First-principles data

Compound & Symmetry & Functional & Result \\
\hline
Sc2HfTe4 & Cmmm & r2SCAN & volume of the unit cell 393.4 Å³; number of formula units Z 2 \\
NiCu2Zn & P4/mmm & PBEsol & unit cell volume (4 atoms) 45.75 Å³ \\
Cs2AlF5 & #123 & r2SCAN & unit cell volume (8 atoms) 139.0 Å³; volume per atom 17.37 Å³ \\
Ta3Nb3As3SbP2 & #5 & PET-OMat-S (machine-learned potential) & unit cell volume 427.6 Å³; number of formula units Z 2 \\
Tm3Au3Bi4 & #220 & r2SCAN & unit cell volume (40 atoms) 1007 Å³; volume per atom 25.18 Å³ \\
SbSCl & P3m1 & HSE06+D3(BJ) & conventional cell volume (Z = 1) 75.61 Å³ \\
AgCuHgGeS4 & #82 & r²SCAN+rVV10 & cell volume V 337.6 Å³; number of atoms in the cell 16 \\
Zr3AsTe3 & #160 & r²SCAN+rVV10 & cell volume (hexagonal axes, 21 atoms) 545.6 Å³ \\
Hf5CN4 & #166 & MACE-MPA-0 (machine-learned potential) & unit cell volume (hexagonal axes) 353.8 Å³; number of formula units Z 3 \\
LaAu & #62 & LDA & cell volume (8 atoms) 206.0 Å³; volume per atom 25.75 Å³ \\
CaGaC3 & #47 & r2SCAN & unit cell volume (Z = 2) 141.3 Å³; volume per atom 14.13 Å³ \\
perovskite LaVO3 & #62 & r²SCAN+U & conventional cell volume 242.8 Å³; number of atoms in the cell 20 \\
Tl2WO6 & #15 & HSE06 & volume of the unit cell 946.8 Å³; number of formula units Z 8; volume per atom 13.15 Å³ \\
FrSr2F5 & #139 & r²SCAN+SOC & cell volume 325.1 Å³; number of atoms in the cell 16; volume per atom 20.32 Å³ \\
Sr2CuAgZn & #8 & MACE-MPA-0 (machine-learned potential) & unit cell volume 262.7 Å³; number of formula units Z 2; volume per atom 26.27 Å³ \\
BaPtGe & P213 & r2SCAN & cell volume 313.1 Å³; number of formula units Z 4 \\